Simulation summary

Task: estimate the r2SCAN meta-GGA result for Ag1 Na1 O1 (space group I4/mmm).
Answer: volume of the conventional unit cell (Z = 8) 408.7 Å³ and volume per atom 17.03 Å³